## FeIr2 intermetallic in P-3m1
DFT (PBEsol) results
elastic constant C12: 181.6 GPa
elastic constant C13: 140.3 GPa
elastic constant C33: 587.4 GPa
elastic constant C44: 161.9 GPa
largest spin moment on one atom: 2.368 μB
Poisson's ratio (Hill average): 0.239

## MnCu2Ga intermetallic in Fm-3m, started as I4/mmm
DFT (PBEsol) results
elastic constant C12: 138.7 GPa
elastic constant C44: 103.0 GPa
largest spin moment on one atom: 3.391 μB
energy relative to the Fm-3m structure: 0.46 meV/atom
Poisson's ratio (Hill average): 0.386